Simulation summary

beta-CdP$_{2}$, interstitial nitrogen atom
functional: DFT-r2SCAN
relaxation volume of one N interstitial: 14.0 Å^3
change in total magnetic moment of the cell on adding one N atom: 1 Bohr magnetons